1. CsRbAu₂Te₂Se₄ (No. 5), +1% uniaxial strain along [100]: r2SCAN meta-GGA volume 34.4 Å³ per atom
2. NiPtO₃ (No. 148), (0001) face, outermost layer Ni, subsurface 3 O: r2SCAN+U m_loc of the uppermost Ni sites 1.54 μB